Simulation summary

alpha-SrSiO$_{3}$ (#15) / r2SCANh / unit cell volume (60 atoms) 889.8 Å³ / volume per atom 14.83 Å³
A15 Ta$_{3}$Sb / PBEsol / cell volume V (Z = 2) 143.9 Å³ / volume per atom 17.99 Å³